Computed values

Compound & Symmetry & Method & Remark & Result \\
\hline
tetragonal SrCoCu2O4 & P4/mmm, No. 123 & r2SCAN & doubtful: the cell isn't fully relaxed & average volume per atom 13 Å³/atom \\
amorphous Ti–Hf–Zr–Nb–O (12.8 at.% Ti, 10.1 at.% Hf, 6.2 at.% Zr, 3.6 at.% Nb and 67.3 at.% O) & - & r²SCAN+rVV10 & a learned potential made the glass & vibrational specific heat (harmonic, T = 500 K) 0.501 J/g·K; vibrational specific heat (harmonic, T = 600 K) 0.519 J/g·K \\
CaNiNpO$_{6}$ & C2/c & r²SCAN+U & - & formation energy relative to the convex hull 136 meV per atom; mass density 6.05 g/cm³ \\
CsK$_{4}$Ba & P$\bar{3}$m1 & revTPSS & - & mass density 1.51 g/cm³; electronic DOS g(E$_{F}$) 1.10 per eV per atom \\
ordered ZnSiAs$_{0.5}$P$_{1.5}$ & C2 & HSE06 + SOC & - & intrinsic conductivity per unit relaxation time (σ/τ) at T = 900 K 6.3e-05 ×10¹⁸ per Ω m s \\
Mg$_{2}$ZnO$_{3}$ & P4$_{2}$/mmc & PBEsol & - & average volume per atom 15 Å³/atom \\
LaMgRh & Pnma & r2SCAN & - & G 23.1 GPa; Young's modulus 62.5 GPa; transverse contraction ratio 0.35; mass density 6.52 g/cm³; K 70.1 GPa; elastic anisotropy index Aᵁ 0.44 \\
Tl$_{3}$SbSe$_{3}$ & R3m & r2SCAN & doubtful & direction-averaged hole mass m$_{h}$ (harmonic mean) 0.477 m_0 \\
MgNbCuNi & F$\bar{4}$3m & SevenNet-l3i5 (machine-learned potential) & - & average volume per atom 14 Å³/atom \\
Ag$_{3}$Mg(AsO$_{4}$)$_{2}$ & P1 & HSE06 & - & calculated minimum direct band gap 1.32 eV \\
YScIr2 & Fm-3m & r2SCAN & - & Y-4d N(E$_{F}$) per eV per Y atom 0.12; Sc-3d N(E$_{F}$) per eV per Sc atom 0.13; Ir-5d N(E$_{F}$) per eV per Ir atom 0.43 \\
CaCrRuP$_{2}$ & I$\bar{4}$m2 & r2SCAN & - & heat of formation -0.9 eV per atom \\
Li$_{2}$Ba$_{2}$(SO$_{4}$)$_{3}$ & P2$_{1}$3 & HSE06 & - & calculated energy gap 7.6 eV \\
RbLi2BiBrCl5 & P1 & PBEsol & - & average volume per atom 30 Å³/atom \\
amorphous GeAsTe (atomic ratio Ge:As:Te = 6:39:55) & - & r²SCAN+rVV10 & a learned potential made the glass; this method failed its lab check; its conductivities tend to be low & k$_{AF}$ (T = 100 K) 0.122 W/m·K; k$_{AF}$ (T = 150 K) 0.127 W/m·K; k$_{AF}$ (T = 200 K) 0.129 W/m·K; k$_{AF}$ (T = 250 K) 0.130 W/m·K; k$_{AF}$ (T = 400 K) 0.131 W/m·K; k$_{AF}$ (T = 500 K) 0.131 W/m·K \\
vertical PtS$_{2}$/WSe$_{2}$ heterostructure of monolayers & - & r²SCAN+rVV10 & - & E$_{b}$ 16.02 meV Å⁻²; vertical distance between the layers 3.453 Å; dipole-induced potential step at the interface 0.073 eV \\